HSE06 gives a Sn–Cu defect pair (Sn_Hf–Cu_i) in m-hafnium(IV) oxide (remark: some electrons of Sn_Hf–Cu_i(-3) may be the host's own; the host may rearrange around Sn_Hf–Cu_i(-3)) a net spin moment (charge -3) of 0 μB.